DFT results

DFT (r2SCAN) run on Ca₃Ir₂Ge₄ (#12) finished: orbital-resolved DOS at EF for Ca 3d (eV⁻¹ per Ca atom) = 0.36, orbital-resolved DOS at EF for Ir 5d (eV⁻¹ per Ir atom) = 0.52, orbital-resolved DOS at EF for Ge 4s (eV⁻¹ per Ge atom) = 0.035, orbital-resolved DOS at EF for Ge 4p (eV⁻¹ per Ge atom) = 0.36
DFT (r2SCAN) run on Hf₂SnN (#160) finished: orbital-resolved DOS at EF for Hf 5d (eV⁻¹ per Hf atom) = 0.45, orbital-resolved DOS at EF for Sn 5s (eV⁻¹ per Sn atom) = 0.030, orbital-resolved DOS at EF for Sn 5p (eV⁻¹ per Sn atom) = 0.19, orbital-resolved DOS at EF for N 2p (eV⁻¹ per N atom) = 0.12
r2SCAN+rVV10 run on barium tritelluride (BaTe₃) (#25) finished: orbital-resolved DOS at EF for Ba 5d (eV⁻¹ per Ba atom) = 0.040, orbital-resolved DOS at EF for Te 5s (eV⁻¹ per Te atom) = 0.015, orbital-resolved DOS at EF for Te 5p (eV⁻¹ per Te atom) = 0.20
DFT (r2SCAN) run on Ag4Au8Si (Pmm2) finished: orbital-resolved DOS at EF for Ag 4d (eV⁻¹ per Ag atom) = 0.042, orbital-resolved DOS at EF for Au 5d (eV⁻¹ per Au atom) = 0.084, orbital-resolved DOS at EF for Si 3p (eV⁻¹ per Si atom) = 0.53
DFT (r2SCAN) run on NiRuIr₄ (#47) finished: orbital-resolved DOS at EF for Ni 3d (eV⁻¹ per Ni atom) = 1.07, orbital-resolved DOS at EF for Ru 4d (eV⁻¹ per Ru atom) = 0.97, orbital-resolved DOS at EF for Ir 5d (eV⁻¹ per Ir atom) = 0.89
r2SCAN+rVV10 run on Sr₂Al₂Br (#166) finished: orbital-resolved DOS at EF for Sr 4d (eV⁻¹ per Sr atom) = 0.50, orbital-resolved DOS at EF for Al 3p (eV⁻¹ per Al atom) = 0.25, orbital-resolved DOS at EF for Br 4p (eV⁻¹ per Br atom) = 0.023
DFT (r2SCAN) run on NiRh4Zn5 (P4/mmm) finished: orbital-resolved DOS at EF for Ni 3d (eV⁻¹ per Ni atom) = 0.51, orbital-resolved DOS at EF for Rh 4d (eV⁻¹ per Rh atom) = 0.64, orbital-resolved DOS at EF for Zn 3d (eV⁻¹ per Zn atom) = 0.019
DFT (r2SCAN) run on Sr₈Ga₂Sn (#12) finished: orbital-resolved DOS at EF for Sr 4d (eV⁻¹ per Sr atom) = 0.38, orbital-resolved DOS at EF for Ga 4s (eV⁻¹ per Ga atom) = 0.022, orbital-resolved DOS at EF for Ga 4p (eV⁻¹ per Ga atom) = 0.20, orbital-resolved DOS at EF for Sn 5s (eV⁻¹ per Sn atom) = 0.019, orbital-resolved DOS at EF for Sn 5p (eV⁻¹ per Sn atom) = 0.17
DFT (r2SCAN) run on CaTiIr₂Ge (#119) finished: orbital-resolved DOS at EF for Ca 3d (eV⁻¹ per Ca atom) = 0.46, orbital-resolved DOS at EF for Ti 3d (eV⁻¹ per Ti atom) = 0.87, orbital-resolved DOS at EF for Ir 5d (eV⁻¹ per Ir atom) = 0.38, orbital-resolved DOS at EF for Ge 4s (eV⁻¹ per Ge atom) = 0.053, orbital-resolved DOS at EF for Ge 4p (eV⁻¹ per Ge atom) = 0.50
DFT (r2SCAN) run on Ba₈IrAu₂ (#12) finished: orbital-resolved DOS at EF for Ba 5d (eV⁻¹ per Ba atom) = 0.63, orbital-resolved DOS at EF for Ir 5d (eV⁻¹ per Ir atom) = 0.12, orbital-resolved DOS at EF for Au 5d (eV⁻¹ per Au atom) = 0.020
r2SCAN+rVV10 run on BaBi₅ (#65) finished: orbital-resolved DOS at EF for Ba 5d (eV⁻¹ per Ba atom) = 0.33, orbital-resolved DOS at EF for Bi 6s (eV⁻¹ per Bi atom) = 0.029, orbital-resolved DOS at EF for Bi 6p (eV⁻¹ per Bi atom) = 0.53
DFT (r2SCAN) run on ordered Ag₂Te₀.₅S₀.₅ (#74) finished: orbital-resolved DOS at EF for Ag 4d (eV⁻¹ per Ag atom) = 0.004, orbital-resolved DOS at EF for Te 5s (eV⁻¹ per Te atom) = 0.001, orbital-resolved DOS at EF for Te 5p (eV⁻¹ per Te atom) = 0.029, orbital-resolved DOS at EF for S 3p (eV⁻¹ per S atom) = 0.023